## LaYRhIr [F-43m, No. 216]
r2SCAN results
La 5d contribution to N(E_F) in states per eV per La atom: 0.20
La 4f contribution to N(E_F) in states per eV per La atom: 0.025
Y 4d contribution to N(E_F) in states per eV per Y atom: 0.19
Rh 4d contribution to N(E_F) in states per eV per Rh atom: 0.64
Ir 5d contribution to N(E_F) in states per eV per Ir atom: 0.39

## K2Co(SeO4)2·2H2O [P-1, No. 2]
r²SCAN+U shifted to the HSE06 gap results
n(0): 1.65
optical permittivity ε_opt: 2.72
refractive index at 589 nm: 1.67
long-wavelength Δn: 0.038
birefringence at a wavelength of 589 nm: 0.041
ν_d: 49

## SiC, Ni migration by the interstitial mechanism, 4H, charge 0
RPA+ on HSE06's orbitals results
remark: this method missed its lab check
energy barrier for diffusion within the (0 0 1) plane: 1.85 eV

## Rh5Ge2As [Pbam]
r2SCAN results
N(E_F): 0.40 per eV per atom

## SrMgPdGe2 [I-4m2, No. 119], (100) surface plane, thickness t = 6.4 Å
r2SCAN results
E_surf: 1.09 J/m^2

## Sr2TiS8O28 [P21/c, No. 14]
r2SCAN results
magnitude of e²qQ/h at the Ti site: 19.4 MHz
highest Ti NQR frequency: 4.16 MHz

## BaNi3Si2 [C2/m]
r2SCAN results
density: 5.88 g/cm³
E_hull (compound itself excluded from the hull): 96 meV atom⁻¹
E_coh per atom: 4.66 eV/atom
electronic DOS g(E_F): 0.62 per eV per atom

## MgZnSe2 [Pmn21], interstitial Se
r²SCAN+rVV10 with HSE06 band edges results
number of unpaired electrons in the +1 charge state: 1
number of unpaired electrons in the 0 charge state: 0.00
number of unpaired electrons in the -2 charge state: 0.00

## ordered Sc2Si0.5Ge1.5O7 [P1, No. 1]
SevenNet-0 (machine-learned potential) results
formation energy from the elements: -2.73 eV/atom

## Cu2AuGaSe4 [I-42m, No. 121], (100)-plane biaxial strain: -2%
PBEsol+DMFT results
largest screened d-shell local moment in the paramagnetic phase: 0.014 Bohr magnetons
largest instantaneous d-shell magnetic moment: 0.375 Bohr magnetons
quasiparticle mass renormalization: 1.004

## RbK2VF5 [Immm]
r²SCAN+U results
electron effective mass m*: 0.59 m_e

## ordered RbZnP0.5As0.5 [P-6m2, No. 187]
PET-OMat-S (machine-learned potential) results
lowest optical phonon frequency at Γ (imaginary shown as negative): 45.43 1/cm
average lattice thermal conductivity at room temperature: 2.914 W/(m·K)
lattice contribution to the thermal conductivity normal to the c axis at room temperature: 3.746 W/(m·K)
phonon thermal conductivity along the c-axis at room temperature: 1.250 W/(m·K)
orientation-averaged phonon thermal conductivity at room temperature for isotopically pure material: 2.972 W/(m·K)

## C30H34O8 [C2, No. 5]
r²SCAN+rVV10 results
first-neighbor distance r(C–H): 1.08 Å
minimum C–C interatomic distance: 1.39 Å
first-neighbor distance r(C–O): 1.41 Å

## anti-Ruddlesden-Popper Ca4P2O (001) on cubic InSb (110)
r²SCAN+rVV10 results
interfacial work of separation: 0.62 J/m^2
shortest film–substrate distance: 2.65 Å
interfacial dipole energy: -1.29 eV

## In0.945Sb0.055P [F-43m], random alloy
r²SCAN+rVV10 results
formation energy from the elements: -0.29 eV/atom

## AgIn0.375Ga0.625Se2 [I-42d], random alloy
r²SCAN+rVV10 results
formation energy from the elements: -0.51 eV/atom

## CeVAsO [P4/nmm, No. 129]
r2SCAN results
N(E_F): 0.56 per eV per atom

## ScSiSe3 [R-3, No. 148]
r²SCAN+rVV10 results
computed energy band gap: 1.46 eV

## hexagonal WN (10-12)/tetragonal ZrO2 (001) contact
r²SCAN+rVV10 with HSE06 band edges results
remark: this method failed a lab check: a barrier's change between two metals on one substrate
n-type Schottky barrier: 0.94 eV
p-type Schottky barrier: 4.75 eV

## ErPdSn [Pnma]
r2SCAN results
shear modulus G: 40.5 GPa
Young modulus: 108 GPa
Poisson ratio (ν): 0.33
density: 10.1 g/cm³
hydrostatic bulk modulus: 103 GPa
Ranganathan–Ostoja-Starzewski anisotropy index: 0.36

## orthorhombic Ru2Si (001) on double perovskite Ca3WO6 (001), coincidence cell 2
r²SCAN+rVV10 results
shortest film–substrate distance: 1.69 Å
interfacial dipole energy: 2.41 eV

## In2Te3 [R-3c], (0001) surface, 13.3 Å film
r2SCAN results
density of states N(E) averaged over approximately E_F ± 0.2 eV: 0.367 states/eV per atom

## Hf5MnSb2 [I4/mcm, No. 140]
r2SCAN results
5d orbital population per Hf atom (occupied states): 3.2
occupied Hf 5d band centre relative to E_F: -2.01 eV
3d orbital population per Mn atom (occupied states): 5.7
occupied Mn 3d band centre relative to E_F: -2.33 eV
5s orbital population per Sb atom (occupied states): 1.4
occupied Sb 5s band centre relative to E_F: -10.61 eV

## TmTiO3Cl [C2/m, No. 12]
r2SCAN results
cell volume per atom: 14.5 A^3/atom

## Sr3Pd2Ag4 [C2/m, No. 12]
r2SCAN results
shear modulus G: 17.9 GPa
Young modulus: 47.8 GPa
Poisson ratio (ν): 0.33
density: 6.61 g/cm³
hydrostatic bulk modulus: 42.5 GPa
Ranganathan–Ostoja-Starzewski anisotropy index: 0.63

## SrAl2S4 [I422, No. 97]
r2SCAN results
E_hull: 27 meV atom⁻¹
E_coh per atom: 4.65 eV/atom
density: 2.71 g/cm³

## C16H12Cl2CoN8 [P-1, No. 2]
r²SCAN+rVV10 results
effective electron mass at 16° to the [111] direction: 4.1 m_e
effective electron mass at 10° to the [1−11] direction: 6.5 m_e
effective electron mass at 15° to the [10−1] direction: 24 m_e

## Cs2CuMgCl5 [Cmc21]
r²SCAN+rVV10 results
E_hull: 73 meV atom⁻¹
E_coh per atom: 3.47 eV/atom
density: 3.36 g/cm³

## PtPdSi4 [P4/mmm, No. 123]
r2SCAN results
lowest optical phonon frequency at Γ (imaginary shown as negative): 83.78 1/cm

## BiTeO4 [Cc]
r2SCAN results
formation energy from the elements: -1.23 eV/atom

## Li2AcAlO4 [I-42m]
r²SCAN + spin-orbit coupling results
band gap E_g including spin-orbit coupling (r2SCAN): 4.76 eV

## Gd3YO6 [R-3, No. 148]
r2SCAN results
stiffness coefficient c15: 5.2 GPa